Simulation summary

Cu5 Ni1 Pt4 [P4/mmm, tetragonal], under biaxial strain of +2% in the (001) plane, other dimensions fixed by DFT (LDA) → net magnetic moment μ 0.0 μB per atom